First-principles data

formula, space group, functional, result
Fe2Pt2PdNi, "P4mm, No. 99", EAM (force field), volume of the unit cell (Z = 1) 77.37 Å³
antifluorite K2Se, -, r2SCAN meta-GGA, volume of the unit cell (12 atoms) 453.5 Å³; volume per atom 37.79 Å³
Ba2LuO3Cl, P4/nmm, r2SCAN+rVV10, volume of the unit cell 273.9 Å³; number of atoms in the cell 14
Al4SiO8, "C2/m, No. 12", PET-OMat-S+D3(BJ) (machine-learned potential), volume of the unit cell 249.4 Å³; number of atoms in the cell 26; volume per atom 9.592 Å³
CaCuGa3, "F222, No. 22", PET-MAD-S 1.6 (machine-learned potential), volume of the unit cell (20 atoms) 364.0 Å³; volume per atom 18.20 Å³
CuInTe2, "Cm, No. 8", DFT (PBEsol), volume of the unit cell (8 atoms) 235.5 Å³; volume per atom 29.44 Å³
Hf2Ti2MoIr3, "F222, No. 22", DFT (PBEsol), volume of the unit cell 507.7 Å³; number of atoms in the cell 32
Zr6N7, R-3, r2SCAN meta-GGA, volume of the unit cell (hexagonal axes) 497.2 Å³; number of atoms in the cell 39
Nb3MoN4, "P-6m2, No. 187", DFT (PBEsol), volume of the unit cell (Z = 1) 82.28 Å³
ordered MnRuRhSi0.5Ge0.5, "P-4m2, No. 115", PET-OMat-S (machine-learned potential), volume of the unit cell (8 atoms) 107.8 Å³; volume per atom 13.47 Å³
Mg2Zn3Se3Te2, "Cm, No. 8", r2SCAN meta-GGA, volume of the unit cell 531.3 Å³; number of formula units Z 2; volume per atom 26.56 Å³
HfMoTc2, Fm-3m, r2SCAN meta-GGA, volume of the unit cell 255.2 Å³; number of formula units Z 4; volume per atom 15.95 Å³
Ti3Pd3GeSi2, "Imm2, No. 44", TPSS, volume of the unit cell 303.2 Å³; number of formula units Z 2
AlN, "R3m, No. 160", DFT-LDA, volume of the unit cell (hexagonal axes) 306.3 Å³; number of atoms in the cell 30
Hf2MnFeRu4, "I4/mmm, No. 139", DFT-LDA, volume of the unit cell 227.9 Å³; number of formula units Z 2
TaMo2, "I4/mmm, No. 139", PET-OMAD-S (machine-learned potential), volume of the unit cell (6 atoms) 96.06 Å³